Calculated properties

compound, symmetry, system, method, remark, result
cubic GeTe(110)/cubic LaAlO3(110) stack, -, -, r²SCAN+rVV10 with HSE06 band edges, -, valence-band edge of GeTe above that of LaAlO3 3.62 eV; conduction-band edge of GeTe above that of LaAlO3 -0.967 eV
Al12Ca3Rh4, P63/mmc, -, r²SCAN, -, ε_1 at 633 nm 7.8; Im(ε) at 633 nm 14
FFeO4P, C2/c, at 600 K, r²SCAN+U, -, median phonon mean free path for heat conduction 5.4 nm; median group speed of heat-conducting phonon modes 3.0 km s⁻¹; median relaxation time of heat-carrying phonons 1.6 ps
HfSSe5Sn2, P3m1, -, r²SCAN+rVV10, -, unit cell dimension a 3.779 Å; lattice constant c 18.59 Å; calculated density 6.088 g/cm³; ⟨d_NN⟩ 2.668 Å
AgBaErSe3, Cmcm, -, r²SCAN+rVV10, -, electron density-of-states effective mass 0.70 m₀; 300 K effective density of conduction-band states N_C 1.5e+19 cm⁻³; energy of the next conduction band above the lowest one 0.35 eV; effective hole mass 0.62 m₀; hole density-of-states effective mass 0.68 m₀; effective density of states for holes at T = 300 K 1.4e+19 cm⁻³
rock salt strontium monoxide, -, Schottky pair, HSE, not checked against measurements, "E_f (infinitely separated, fully charged defects) 4.81 eV"
AcCoNbO6, C2, -, r²SCAN+U shifted to the HSE06 gap, -, "refractive index (589 nm, 19° from c) 2.28; n (λ = 589 nm, E at 19° to a) 2.43; n (E ∥ b, λ = 589 nm) 2.47"
CdCl2-type NiCl2, R-3m, -, r²SCAN+rVV10, -, interlayer sliding barrier 1.08 meV Å⁻²; energy barrier for interlayer sliding at the more resistant gap if two exist 1.08 meV Å⁻²
sarcopside-type magnesium orthophosphate, -, at 600 K, r²SCAN, -, lattice thermal conductivity κ_L of an individual 100 nm crystallite along the a axis 2.8 W/(m K); b-axis lattice thermal conductivity of a single 100 nm grain 4.0 W/(m K); c-axis κ_ph within one 100 nm crystallite 3.1 W/(m K)
PdSe2Te, P2/c, -, r²SCAN, -, electronic density of states N(E_F) with SO coupling 0.50 per eV per atom
Ba11Bi10, I4/mmm, -, r²SCAN+rVV10, -, net spin moment 0.1 μ_B/atom
Cu2ZrSn2S5, C2/m, -, r²SCAN, -, Pugh ratio (K/G) 1.53; speed of sound (longitudinal) 3.98 km s⁻¹; speed of sound (transverse waves) 2.35 km s⁻¹; mean sound velocity v_m 2.61 km s⁻¹; Debye temperature (Θ_D) 283 K; minimum lattice thermal conductivity 0.64 W/(m K)
chalcopyrite GeSb2Zn, -, -, r²SCAN+rVV10, -, 298 K rms displacement ⟨u_c²⟩^(1/2) of zinc atoms 0.120 Å; √⟨u_⊥c²⟩ of Zn at 298 K 0.120 Å; 298 K rms displacement ⟨u_c²⟩^(1/2) of germanium atoms 0.100 Å; √⟨u_⊥c²⟩ of Ge at 298 K 0.105 Å; 298 K rms displacement ⟨u_c²⟩^(1/2) of antimony atoms 0.102 Å; √⟨u_⊥c²⟩ of Sb at 298 K 0.104 Å
MnO6TeY, C2/c, at 300 K, r²SCAN+U, -, median phonon mean free path for heat conduction 36 nm; median group speed of heat-conducting phonon modes 3.3 km s⁻¹; median relaxation time of heat-carrying phonons 10 ps
Cu2GdO2S2Y, P4mm, -, r²SCAN, -, maximum local spin magnetic moment μ_spin within a sphere 6.84 μ_B
ordered SrAl1.5Ga0.5Se4, Pm, on the lattice of Ba2Al3GaSe8, DD-RSH-CAM, -, computed lowest direct band-gap energy E_dir 4.230 eV
GaPt5Sb, P4/mmm, -, r²SCAN, -, minimum platinum–antimony bond distance d_min 2.69 Å; minimum platinum–gallium bond distance d_min 2.76 Å; nearest-neighbour Pt–Pt distance 2.76 Å
BaTe2Tl2, R-3m, -, AFQMC on cohesion (against r²SCAN), -, AFQMC correction to the cohesive energy 0.05 eV/atom
Ni6PbY12, Im-3, -, r²SCAN, -, K_0 60 GPa
Cs2Se2TeV, C2/m, -, r²SCAN+rVV10, -, 5p-projected electron count per Te site in the occupied bands 4.8; barycentre of the filled part of the Te 5p band referenced to the valence band edge E_v -1.51 eV; 4p-projected electron count per Se site in the occupied bands 4.8; barycentre of the filled part of the Se 4p band referenced to the valence band edge E_v -2.45 eV
ZnSc2O, R-3m, -, RPA@r²SCAN, -, heat of formation -1.6 eV/atom
AsBa4BiO8, Cmmm, -, r²SCAN-L, -, average volume per atom 17 Å³/atom
Si5Sr3Tm2, Immm, -, r²SCAN, -, average volume per atom 26 Å³/atom
ordered Zn0.4Cd0.6Se0.1S0.1Te0.8, P1, -, GGA-PBEsol, -, average volume per atom 30 Å³/atom